Crystal	Symmetry	System	expt.	Theory	Remark	Result
Ti-Co-Ag compound TiCoAg₂	No. 99	-	-	PBE	-	DOS near EF (about ±0.2 eV) 0.656 states/eV per atom; Fermi velocity averaged over the Fermi surface 3.339 10⁵ m/s
nickeline (nickel arsenide)	-	under 15 GPa pressure	-	PBEsol	-	DOS near EF (about ±0.2 eV) 0.466 states/eV per atom; Fermi velocity averaged over the Fermi surface 6.021 10⁵ m/s; Drude ħω_p (rms average over x, y and z) 6.944 eV; Drude plasma frequency for light polarized in the basal plane 6.899 eV; Drude plasma frequency for light polarized along c 7.033 eV; directionally averaged resistivity–mean free path product 8.003 10⁻¹⁶ Ω m²
Pd-Bi compound PdBi	No. 194	-	-	PBEsol	-	DOS near EF (about ±0.2 eV) 0.480 states/eV per atom; Fermi velocity averaged over the Fermi surface 8.286 10⁵ m/s; shear modulus (VRH average) 26.07 GPa; VRH-averaged elastic modulus E 72.27 GPa; elastic stiffness coefficient c11 129.8 GPa; elastic stiffness coefficient c12 96.09 GPa
CdCuSi	P63/mmc	-	-	PBEsol	-	DOS near EF (about ±0.2 eV) 0.387 states/eV per atom; Drude ħω_p (rms average over x, y and z) 8.386 eV; Drude plasma frequency for light polarized in the basal plane 7.840 eV; Drude plasma frequency for light polarized along c 9.383 eV; directionally averaged resistivity–mean free path product 7.722 10⁻¹⁶ Ω m²; resistivity–mean free path product in the basal plane 8.734 10⁻¹⁶ Ω m²
hexagonal PtSn	-	under 6 GPa pressure	-	LDA	-	DOS near EF (about ±0.2 eV) 0.339 states/eV per atom; Fermi velocity averaged over the Fermi surface 10.15 10⁵ m/s
AgCuGe₂ (silver copper germanide)	No. 164	-	-	WC	-	DOS near EF (about ±0.2 eV) 0.355 states/eV per atom; Fermi velocity averaged over the Fermi surface 9.235 10⁵ m/s
titanium monosilicide	-	(001)-oriented film, ~10 Å thick, outermost Si replaced by Pt	-	AM05	-	DOS near EF (about ±0.2 eV) 0.936 states/eV per atom; DOS spin polarization near EF 1.91 %; max. atomic spin moment ms 0.335 μ_B
TiNbC (titanium niobium carbide)	No. 156	-	-	revPBE	-	DOS near EF (about ±0.2 eV) 1.037 states/eV per atom; Fermi velocity averaged over the Fermi surface 2.464 10⁵ m/s
cobalt monosilicide	No. 221	in the unit cell of RuSi	-	PBE	-	DOS near EF (about ±0.2 eV) 0.655 states/eV per atom; Fermi velocity averaged over the Fermi surface 3.094 10⁵ m/s; DOS spin polarization near EF -46.36 %; max. atomic spin moment ms 0.830 μ_B; Drude ħω_p (rms average over x, y and z) 5.275 eV; directionally averaged resistivity–mean free path product 11.92 10⁻¹⁶ Ω m²
TiAl	P2/m	-	TiAl (P4/mmm): Young's modulus = 176 GPa (polycrystal, 298 K, stoichiometric binary); TiAl (γ, P4/mmm): shear modulus = 70.1 GPa, Poisson's ratio = 0.238	PBEsol	-	DOS near EF (about ±0.2 eV) 0.707 states/eV per atom; shear modulus (VRH average) 62.71 GPa; VRH-averaged elastic modulus E 159.8 GPa; Poisson's ratio νH in the Hill approximation 0.274; polycrystalline longitudinal sound velocity 7.179 km/s; transverse wave speed cT in a polycrystalline solid 4.006 km/s
Mo₃Ge₂Si₄	No. 12	(001) surface plane, 18.6 Å thick film	-	PBE	-	DOS near EF (about ±0.2 eV) 0.346 states/eV per atom
Ni3CdN	Pm-3m	-	-	r2SCAN	-	DOS near EF (about ±0.2 eV) 0.574 states/eV per atom; Drude ħω_p (rms average over x, y and z) 3.570 eV; directionally averaged resistivity–mean free path product 13.67 10⁻¹⁶ Ω m²
CaGaN (calcium gallium nitride)	No. 129	-	-	LDA	-	DOS near EF (about ±0.2 eV) 0.142 states/eV per atom
β1-Cu₃Al	-	-	-	PBE	-	DOS near EF (about ±0.2 eV) 0.263 states/eV per atom; Fermi velocity averaged over the Fermi surface 11.93 10⁵ m/s
InBP₂	No. 115	-	-	PBEsol	doubtful	DOS near EF (about ±0.2 eV) 0.023 states/eV per atom
In₂NAs	No. 115	-	-	TPSS	doubtful	DOS near EF (about ±0.2 eV) 0.146 states/eV per atom
NbW₂S₆ (niobium tungsten sulfide)	No. 8	ultrathin sheet, thickness 1 layer	-	r2SCAN+D3(BJ)	-	DOS near EF (about ±0.2 eV) 0.304 states/eV per atom
Ru-Cu-Al compound RuCuAl₂	No. 123	-	-	LDA	-	DOS near EF (about ±0.2 eV) 0.296 states/eV per atom; Fermi velocity averaged over the Fermi surface 6.668 10⁵ m/s
Hf₃TiN₄ (hafnium titanium nitride)	No. 221	-	-	vdW-DF-cx	-	DOS near EF (about ±0.2 eV) 0.367 states/eV per atom
Pt-Pd compound Pt₄Pd	No. 12	(100) surface plane, 12.0 Å thick film	-	PBEsol	-	DOS near EF (about ±0.2 eV) 1.786 states/eV per atom
titanium trialuminide	No. 123	in the unit cell of CoAl₃	-	rSCAN	-	DOS near EF (about ±0.2 eV) 0.659 states/eV per atom
AlB2-type niobium diboride	-	ε_[11-20] = -1%, uniaxial	-	r2SCAN	-	DOS near EF (about ±0.2 eV) 0.338 states/eV per atom; Fermi velocity averaged over the Fermi surface 8.436 10⁵ m/s; Drude ħω_p (rms average over x, y and z) 8.729 eV; directionally averaged resistivity–mean free path product 5.978 10⁻¹⁶ Ω m²; strain energy Es 1.521 meV/atom; applied uniaxial stress (σ > 0 for tension) -5.370 GPa
calcium disilicide	No. 141	-	-	r2SCAN	-	DOS near EF (about ±0.2 eV) 0.247 states/eV per atom; Drude ħω_p (rms average over x, y and z) 4.070 eV; Drude plasma frequency for light polarized in the basal plane 4.473 eV; Drude plasma frequency for light polarized along c 3.108 eV; directionally averaged resistivity–mean free path product 22.48 10⁻¹⁶ Ω m²; resistivity–mean free path product in the basal plane 19.32 10⁻¹⁶ Ω m²
Cs₂ZrPAs	No. 71	(100) surface plane, 10.4 Å thick film	-	optB88-vdW	-	DOS near EF (about ±0.2 eV) 0.906 states/eV per atom